Computed values

Q: What does r²SCAN give for K2CuC2O6 (space group Fdd2)?
A: The distance from O to its farthest first-shell neighbor is 1.308 Å.

Task: estimate the r²SCAN+D3(BJ) result for C24H12Cl4N4O2S8 (space group P-1, No. 2) (at 1 gigapascals).
Answer: distance from O to its farthest first-shell neighbor 1.254 Å and relative volume change -5.464 %